Task: estimate the r2SCAN meta-GGA result for AlPtTi2 (Immm).
Answer: density of states at the Fermi level with spin-orbit coupling 0.64 per eV per atom and atomization energy per atom with SOC 5.28 eV/atom

Q: What does r2SCAN meta-GGA give for NbRh3Sn2 (Imma)?
A: The unscreened Drude plasma frequency ħω_p is 3.06 eV, the minimum unscreened plasma energy over polarizations is 1.78 eV, the lowest plasmon excitation energy is 17.47 eV, the solar absorptance of an opaque sample is 43 %, the VLT (10 nm film) is 19 % and the bandwidth of hyperbolic dispersion is 0.00 eV.

Task: estimate the r²SCAN + spin-orbit coupling result for Mn4CoRu (Cmmm).
Answer: spin-only magnetisation 0.12 T

Task: estimate the r2SCAN meta-GGA result for Ce3Pb5Sn2 (Cmmm).
Answer: mean Bader charge on cerium atoms 1.33 e, mean Bader charge on lead atoms -0.45 e and mean Bader charge on tin atoms -0.86 e

Task: estimate the r2SCAN meta-GGA result for NaLi2Bi3S6 (C2/m).
Answer: effective electron mass in the b direction 0.21 m0, electron effective mass along a direction 22° from [101] 0.22 m0 and electron effective mass along a direction 19° from [10−1] 5.3 m0

Q: What does r²SCAN and r²SCAN+rVV10 give for In2S2Se2Sr (Cccm)?
A: The highest infrared-active longitudinal optical mode frequency is 332 cm-1.

Q: What does r2SCAN meta-GGA give for BiGd4O4Sb (Pmmn) (2 + 2 superlattice)?
A: The magnetization M is 2.80 Bohr magnetons per atom.

Q: What does HSE06 + spin-orbit coupling give for electrons in HgCrO4 (Cmcm)?
A: The S (300 K, doping 1e+18 cm⁻³) is -594 uV/K, the S (300 K, doping 1e+19 cm⁻³) is -397 uV/K, the S (300 K, doping 1e+20 cm⁻³) is -204 uV/K and the S (300 K, doping 1e+21 cm⁻³) is -60 uV/K.